- monoclinic Rb3CaCe2S6 [C2/m, No. 12]: r2SCAN+rVV10 volume per atom 28.4 A^3/atom
- Sr4LaPt2 [C2/c]: DFT-r2SCAN volume per atom 35.6 A^3/atom
- monoclinic Lu2Hf3Ta2O14 [C2/m, No. 12]: DFT-r2SCAN volume per atom 13.1 A^3/atom
- tetragonal CdAl4P4Se [I-4, No. 82]: DFT-r2SCAN volume per atom 21.9 A^3/atom